Simulation summary

We ran r²SCAN with HSE06 band edges on sulfur at the oxygen position in LiNbO2 (R3m) (site 3a at 0 0 0.42, in the growth that favours it most) (remark: further charges may be stable) and found that its charge-state 0 formation energy (E_F at the VB maximum) is 1.61 eV.